HSEsol gives gadolinium lithium fluoride [I41/a, no. 88] a spin moment per Gd atom of 6.87 Bohr magnetons.